First-principles data

With DFT-PBEsol, we obtain for Hf3Ta5N8 (hafnium tantalum nitride) (space group #38) a unit cell volume of 344.3 Å³ and a number of atoms in the cell of 32. With DFT-r2SCAN, we obtain for Cs3TaO4 (cesium tantalum oxide) (space group #62) a unit cell volume of 800.6 Å³ and a number of formula units Z of 4. Calculations on CuAu-type NiPt with MEAM (force field) yield a unit cell volume (Z = 1) of 25.99 Å³. With MACE-MPA-0 (machine-learned potential), we obtain for Rh2PdAuNi4Ge4 (space group I4mm) a unit cell volume of 331.9 Å³ and a number of atoms in the cell of 24. Calculations on Ca4BiI5 (calcium bismuth iodide) (space group #139) with PBE+D3(BJ) yield a unit cell volume of 816.6 Å³ and a number of atoms in the cell of 20. With SevenNet-l3i5 (machine-learned potential), we obtain for Hg3Zn4Te7 (mercury zinc telluride) (space group #8) a unit cell volume (Z = 2) of 910.0 Å³ and a volume per atom of 32.50 Å³. Calculations on RbTlMg2F6 (rubidium thallium magnesium fluoride) (space group #123) with DFT-PBEsol yield a unit cell volume (Z = 1) of 134.0 Å³. Calculations on intermetallic Ni2In (space group #63) with DFT-r2SCAN yield a unit cell volume (Z = 4) of 162.4 Å³. With DFT-PBEsol, we obtain for intermetallic Mo4Pt (space group #166) a unit cell volume (hexagonal axes) of 229.9 Å³ and a number of atoms in the cell of 15. Calculations on Ta3Ru2IrB3 (space group Pmma) with DFT-PBE yield a unit cell volume of 223.2 Å³ and a number of formula units Z of 2. Calculations on TlTaB2O6 (space group Pmn21) with DFT-HSE06 yield a unit cell volume of 283.8 Å³ and a number of formula units Z of 2. With BEEF-vdW, we obtain for Rb2ScAgF6 (rubidium scandium silver fluoride) (space group #148) a unit cell volume (hexagonal axes) of 562.2 Å³, a number of atoms in the cell of 30 and a volume per atom of 18.74 Å³. With DFT-r2SCAN, we obtain for intermetallic Ni2RhAl5 (space group #3) a unit cell volume of 106.3 Å³ and a number of atoms in the cell of 8. Calculations on CaSnTi2O6 (space group Amm2) with DFT-r2SCAN yield a unit cell volume (20 atoms) of 257.0 Å³. Calculations on intermetallic Ba2Pd2Bi3 (space group #63) with r2SCAN+rVV10 yield a unit cell volume (Z = 4) of 824.3 Å³. With DFT-r2SCAN, we obtain for HfTa2C2 (hafnium tantalum carbide) (space group #71) a unit cell volume of 136.8 Å³ and a number of formula units Z of 2. With DFT-PBEsol, we obtain for TiNbSi4 (titanium niobium silicide) (space group #38) a unit cell volume of 171.3 Å³ and a number of formula units Z of 2. With DFT-r2SCAN, we obtain for La2Ir4CuAs3 (lanthanum iridium copper arsenide) (space group #115) a unit cell volume of 182.7 Å³, a number of formula units Z of 1 and a volume per atom of 18.27 Å³. Calculations on intermetallic MgHfPtZn (space group #216) with optPBE-vdW yield a unit cell volume of 277.2 Å³ and a number of atoms in the cell of 16. Calculations on Ti2NbSi3 (titanium niobium silicide) (space group #187) with DFT-r2SCAN yield a unit cell volume (6 atoms) of 91.47 Å³. Calculations on intermetallic Ta3W2 (space group #139) with r2SCAN+rVV10 yield a unit cell volume of 169.1 Å³ and a number of formula units Z of 2. With DFT-r2SCAN, we obtain for Zr2FeIn (space group P4/mmm) a unit cell volume of 78.12 Å³ and a number of formula units Z of 1. With MACE-MPA-0 (machine-learned potential), we obtain for intermetallic Ca2PdAu3In2 (space group #156) a unit cell volume (Z = 1) of 180.4 Å³. Calculations on TiVO4 (titanium vanadium oxide) (space group #31) with DFT-PBE yield a unit cell volume of 198.8 Å³ and a number of atoms in the cell of 12. With DFT-r2SCAN, we obtain for intermetallic Fe2CoAl4 (space group #139) a unit cell volume (Z = 2) of 188.7 Å³. Calculations on MgInCu3Ag (space group R3m) with r2SCAN+SOC yield a unit cell volume (hexagonal axes, 18 atoms) of 278.6 Å³. With DFT-r2SCAN, we obtain for As2BIn3PSb (space group #8) a unit cell volume (Z = 2) of 402.1 Å³. Calculations on AlAsGaSb (space group #8) with SevenNet-0+D3(BJ) (machine-learned potential) yield a unit cell volume of 409.2 Å³ and a number of formula units Z of 4. Calculations on FeCoHfSi2 (iron cobalt hafnium silicide) (space group #57) with DFT-PBE yield a unit cell volume of 260.6 Å³, a number of atoms in the cell of 20 and a volume per atom of 13.03 Å³. With GAM, we obtain for Na3TaSe4 (space group I-42m) a unit cell volume of 540.2 Å³ and a number of formula units Z of 2. With r2SCAN+rVV10, we obtain for KBiTi2O6 (potassium bismuth titanium oxide) (space group #146) a unit cell volume (hexagonal axes, 30 atoms) of 365.4 Å³. With PET-OMat-S (machine-learned potential), we obtain for PbSnSe2 (lead tin selenide) (space group #166) a unit cell volume (hexagonal axes, 12 atoms) of 346.8 Å³ and a volume per atom of 28.90 Å³.